Pb3SnPt4Ti4 [P-43m] / MACE-MPA-0 (machine-learned potential) / conventional cell volume (12 atoms) 251.9 Å³
tribarium tungstate [P1] / r2SCAN / unit cell volume (60 atoms) 975.6 Å³ / volume per atom 16.26 Å³